[r2SCAN meta-GGA] Ba2CaCuSb2F14 in C2/c: magnetisation = 0.038 T
[DFT (PBEsol)] La₃NdTe₄Cl₄ in Pmm2: largest spin moment on one atom = 3.017 μB, energy relative to the I4mm order = 0.216 meV/atom
[r2SCAN meta-GGA] Th₃SnC in Cmcm: states at the Fermi level = 0.74 per eV per atom
[r2SCAN+rVV10] AsIF₈ in C2/c: quadrupole coupling size (I) = 3758 MHz, highest NQR line (I) = 1121 MHz
[r2SCAN+U] Mn₃FeSn₂(PO₄)₆ in P1: electrons per atom (filled shells, Sn 5p) = 0.9, band centre from the valence band top (filled shells, Sn 5p) = -7.29 eV, electrons per atom (filled shells, P 3p) = 1.1, band centre from the valence band top (filled shells, P 3p) = -6.54 eV, electrons per atom (filled shells, O 2p) = 5.1, band centre from the valence band top (filled shells, O 2p) = -4.43 eV
[r2SCAN+rVV10] CsTiS₂ in Ama2: energy above hull = 87 meV/atom, cohesive energy = 4.54 eV/atom, density = 2.93 g/cm³
[r2SCAN meta-GGA] Ni2Au in Fd-3m: site moments (Ni) = 0.57 μB
[r2SCAN+rVV10] sulvanite Cu₃NbTe₄(110) surface: surface energy = 0.72 J/m2
[r2SCAN+rVV10] Ba₃InBi₃ in Cmce: electron density of states mass = 0.42 m_e, effective density of conduction states at 300 K = 6.8e+18 per cm³, distance to the next conduction band = 0.35 eV, hole mass = 0.41 m_e, hole density of states mass = 0.50 m_e, effective density of valence states at 300 K = 8.9e+18 per cm³
[r2SCAN meta-GGA] langasite-type La₃Ga₅SnO₁₄: energy above hull = 0.0 meV/atom, cohesive energy = 5.65 eV/atom, density = 6.00 g/cm³, formation energy with spin-orbit coupling = -2.646 eV/atom
[r2SCAN meta-GGA] YNi₂Te₃ in P2₁/m: unscreened plasma energy of free electrons = 2.84 eV, least unscreened plasma energy over polarisations = 1.76 eV, lowest plasmon = 16.53 eV, sunlight absorbed by an opaque piece = 55 %, daylight through a 10 nm film = 49 %, width of hyperbolic range = 0.00 eV
[r2SCAN with HSE06 band edges] Li3BN2 in P21/c, O on N's site, site 4e at 0.49 0.2 0.13: zero phonon line (hole capture at charge 0) = 3.36 eV, relaxation energy (hole capture at charge 0) = 1.76 eV, mean phonon energy (hole capture at charge 0) = 81 meV, lower bound on the Huang Rhys factor (hole capture at charge 0) = 21.9, classical barrier to nonradiative capture (hole capture at charge 0) = 0.36 eV, emission peak if radiative (hole capture at charge 0) = 1.59 eV
[DFT (PBEsol)] In2GaP2As in Immm, at 15 GPa: theoretical band gap = 0.00 eV
[r2SCAN meta-GGA] Ti2VRh9 in P4/mmm: width of hyperbolic range = 0.00 eV, mean interband ε2 from 800 to 2500 nm = 51
[PET-OMAD-S (machine-learned potential)] SrPdCuGe₂ in I-4m2: lowest optical phonon at the zone centre (negative if imaginary) = 53.25 cm⁻¹
[r2SCAN+rVV10] Sr3GeO in Pnma, (110) surface, ending in half a plane of Sr4Ge2 over Sr: surface energy = 0.95 J/m2
[r2SCAN meta-GGA] Pd₂Sc₂O₇ in Fd-3m: formation energy = -2.06 eV/atom
[r2SCAN meta-GGA] SrPdCu₂Si in Imm2: reflectance (450 nm) = 52 %, reflectance (550 nm) = 54 %, reflectance (633 nm) = 56 %, reflectance (650 nm) = 57 %
[r2SCAN meta-GGA] hexacelsian (BaAl₂Si₂O₈) in P-3: highest polar longitudinal frequency = 1264 cm-1
[HSE06 hybrid DFT] PtIn₆ in P4/mmm, Co incorporated on the Pt sublattice, 1/4 substitution: density of states within about 0.4 eV of the Fermi level = 0.435 states/eV per atom
[r2SCAN meta-GGA] RuO2 in P42/mnm, (101) surface, ending in O over Ru: moment within spheres of topmost atoms (Ru) = 0.61 μB
[r2SCAN meta-GGA] La₂Pt₄Zn₃Ge in P-4m2: quadrupole coupling size (Ge) = 3.71 MHz, highest NQR line (Ge) = 0.619 MHz
[r2SCAN meta-GGA] Mg₈Ir in I4/mmm: interband ε2 (0.5 eV) = 103, interband ε2 (0.75 eV) = 77, interband ε2 (1 eV) = 48, interband ε2 (1.25 eV) = 32, interband ε2 (1.5 eV) = 25, interband ε2 (2 eV) = 21
[MACE-MPA-0 (machine-learned potential)] Mn₅In in Cmmm, ε = +2% along [010], all other strain components zero: energy relative to the unstrained cell = 2.706 meV/atom, uniaxial stress, positive in tension = 3.205 GPa
[r2SCAN meta-GGA] U₄FeGa₁₂ in Im-3m: states at the Fermi level per eV per atom of its element (U 6d) = 0.31, states at the Fermi level per eV per atom of its element (U 5f) = 0.73, states at the Fermi level per eV per atom of its element (Fe 3d) = 0.96, states at the Fermi level per eV per atom of its element (Ga 4s) = 0.019, states at the Fermi level per eV per atom of its element (Ga 4p) = 0.13
[r2SCAN meta-GGA] ScTa₄C₅ in R-3m: permittivity at 633 nm (ε1) = -1.3, permittivity at 633 nm (ε2) = 8.7
[HSE06 hybrid DFT] MgZnO₂(110) surface in Pmc2₁, top layer MgZnO₂, then MgZnO₂, from the bulk band edges: surface ionization energy = 6.82 eV
[r2SCAN meta-GGA] Na₂Sr₂Ag₁₅(12-32) surface in R-3m: surface energy = 0.76 J/m2
[r2SCAN+rVV10] In2BiSb in I-42d: nearest neighbours (In–Sb) = 2.83 Å, nearest neighbours (In–Bi) = 2.90 Å
[HSE06 + SOC] Ge4Se3S in Pmn21, holes: highest power factor over relaxation time (with a coefficient of at least 100 microvolt per K, 600 K) = 54 ×10¹⁰ W/(m K² s)
[r2SCAN+rVV10] Ba3Zn2Bi4 in C2/m: mean interband ε2 from 800 to 2500 nm = 4.0
[r2SCAN meta-GGA] Pd₂SnSb in P-6m2: interband ε2 (0.5 eV) = 58, interband ε2 (0.75 eV) = 43, interband ε2 (1 eV) = 28, interband ε2 (1.25 eV) = 25, interband ε2 (1.5 eV) = 22, interband ε2 (2 eV) = 16